First-principles data

Task: estimate the r²SCAN+rVV10 result for the (001) surface of Sr6Ge5N2 (space group Pmmn).
Answer: work function φ 1.89 eV

Q: What does r²SCAN+rVV10 give for the NbLa₂MgO₆ (112̄0) surface (space group R3̄) (8.6 Å film)?
A: The work function φ is 3.38 eV.

Task: estimate the r²SCAN+rVV10 result for the In₄NiLa (130) surface (space group Cmcm) (no spin).
Answer: work function φ 4.20 eV

Task: estimate the r2SCAN result for the (10-10) surface of W3Mo3Al2 (space group R32) (6.0 Å film).
Answer: work function φ 4.36 eV